First-principles data

* EuOsRhSi2 (space group I-4m2, tetragonal): r2SCAN total moment μ_tot 6.84 μB per formula unit
* Ti5Ga3 (space group P63/mcm, hexagonal): r2SCAN total moment μ_tot 1.77 μB per formula unit
* TiMnPt (space group Pnma, orthorhombic): r2SCAN total moment μ_tot 3.14 μB per formula unit
* TlPbRuCl6 (space group P-31c): r2SCAN+rVV10 total moment μ_tot 1.00 μB per formula unit
* Zr4Mo7O28(SO4) (space group P1, triclinic): r2SCANh total moment μ_tot 0.00 μB per formula unit
* BaP2O6 (space group P21/c): r2SCAN+rVV10 total moment μ_tot 0.00 μB per formula unit
* Nb3Co2Al3 (space group P-62m, hexagonal): PBEsol+SOC (remark: another spin order may be lower) total moment μ_tot 1.71 μB per formula unit
* Mg8Pt2Sn (space group C2/m, monoclinic): r2SCAN total moment μ_tot 0.00 μB per formula unit
* Cs10As2S8BrCl3 (space group Cm, monoclinic): HSEsol total moment μ_tot 0.00 μB per formula unit
* YFeSi2 (space group P21/m, monoclinic): r2SCAN total moment μ_tot 0.00 μB per formula unit
* RbSc4TiB8O2 (space group R-3m): r2SCAN+rVV10 total moment μ_tot 0.00 μB per formula unit
* Ti4Co7Ge6 (space group Im-3m, cubic): r2SCAN total moment μ_tot 0.95 μB per formula unit
* NaInSn (space group F-43m): r2SCAN total moment μ_tot 0.00 μB per formula unit
* InTaO3 (space group R3): r2SCAN total moment μ_tot 0.00 μB per formula unit
* Hf2ZrV (space group Imm2, orthorhombic): PBEsol (remark: another spin order may be lower) total moment μ_tot 1.77 μB per formula unit
* GeTcO4 (space group I41md): HSE06 total moment μ_tot 0.00 μB per formula unit
* MgSeO4 (space group Cmcm, orthorhombic): HSE06 total moment μ_tot 0.00 μB per formula unit
* MoIrCo2 (space group P4/mmm): PBEsol (remark: another spin order may be lower) total moment μ_tot 0.63 μB per formula unit
* Ba6PdTi23O54 (space group Pm, monoclinic): r2SCAN total moment μ_tot 0.00 μB per formula unit
* LiLaAl (space group Pnma, orthorhombic): r2SCAN total moment μ_tot 0.00 μB per formula unit
* CuIn3Si2 (space group P-1, triclinic): r2SCAN total moment μ_tot 0.00 μB per formula unit
* TcO3F (space group P-421m, tetragonal): r2SCAN+rVV10 total moment μ_tot 0.00 μB per formula unit
* Cs2GeTe3 (space group C2/m): r2SCAN+rVV10 total moment μ_tot 0.00 μB per formula unit
* SmOF (space group R-3m, rhombohedral): r2SCAN (remark: 4f moments left out) total moment μ_tot 0.00 μB per formula unit
* CrGa2 (space group P6/mmm, hexagonal): r2SCAN+SOC (remark: other calculations of this phase find no net moment) total moment μ_tot 3.35 μB per formula unit
* La2NiIr2 (space group Immm): r2SCAN total moment μ_tot 0.00 μB per formula unit
* Fe2CuAuP2 (space group Cm, monoclinic): r2SCAN+rVV10 (remark: the magnetic order is undecided) total moment μ_tot 0.4 μB per formula unit
* YCoSi2 (space group P21/m): r2SCAN total moment μ_tot 0.62 μB per formula unit
* Al2Si (space group Cmcm, orthorhombic): r2SCAN total moment μ_tot 0.00 μB per formula unit
* Zr5Pb3O (space group P63/mcm, hexagonal): PBEsol total moment μ_tot 0.00 μB per formula unit
* Ag8In8AsTe15 (space group C2, monoclinic): HSEsol total moment μ_tot 0.00 μB per formula unit
* Li2AuGe (space group F-43m, cubic): r2SCAN total moment μ_tot 0.00 μB per formula unit